Formula & Symmetry & Theory & Resistivity times mean free path along worst axis [×10⁻¹⁶ Ω m²] \\
\hline
Sc$_{3}$Mg$_{4}$In & Immm, No. 71 & DFT-r2SCAN & 36.1 \\
Zr3Pd4Sb4 & Pm & DFT-r2SCAN & 179 \\
ordered Mg$_{0.8}$Zn$_{0.2}$In & P$\bar{1}$, No. 2 & DFT-r2SCAN & 11.8 \\
TaW$_{2}$ & Cmcm, No. 63 & DFT-r2SCAN & 13.4 \\
HfZrFeSi$_{2}$ & C2/m, No. 12 & DFT-r2SCAN & 39.2 \\
La$_{6}$Ir$_{3}$Se & P2$_{1}$/m, No. 11 & DFT-r2SCAN & 56.4 \\
Nb$_{4}$WRh & P2/m, No. 10 & DFT-r2SCAN & 14.6 \\
Nd$_{3}$Ru$_{2}$Ge$_{2}$ & Pbcm, No. 57 & DFT-r2SCAN & 82.3 \\